DFT results

| Compound | Symmetry | Method | Remark | Result |
|---|---|---|---|---|
| Pb2CaSrBr8 | P2/m | r²SCAN shifted to the HSE06 gap + spin-orbit coupling | - | refractive index extrapolated to infinite wavelength 2.00; high-frequency dielectric constant 3.98; 589 nm refractive index 2.09; zero-frequency electronic birefringence Δn(0) 0.053; 589 nm birefringence 0.062; Abbe number 14 |
| AgSeO4 | C2/c | r²SCAN shifted to the HSE06 gap | - | refractive index extrapolated to infinite wavelength 1.95; high-frequency dielectric constant 3.81; 589 nm refractive index 2.07; zero-frequency electronic birefringence Δn(0) 0.252; 589 nm birefringence 0.312; photon energy at which the direct absorption coefficient reaches 1 μm⁻¹ 3.01 eV |
| CrLiBO3 | P-1 | r²SCAN+U shifted to the HSE06 gap | - | refractive index extrapolated to infinite wavelength 1.74; high-frequency dielectric constant 3.04; 589 nm refractive index 1.77; zero-frequency electronic birefringence Δn(0) 0.049; 589 nm birefringence 0.054; Abbe number 41 |
| SmKFr2F6 | Fm-3m | r²SCAN shifted to the HSE06 gap | 4f levels left out | refractive index extrapolated to infinite wavelength 1.51; high-frequency dielectric constant 2.28; 589 nm refractive index 1.52; Abbe number 83; photon energy at which the direct absorption coefficient reaches 1 μm⁻¹ 8.24 eV; calculated absorption threshold measured from the band-gap energy 0.07 eV |